We ran DFT (PBEsol) on YTiNi in Pnma, #62 and found that its volume of the unit cell (12 atoms) is 221.0 Å³ and its volume per atom is 18.41 Å³.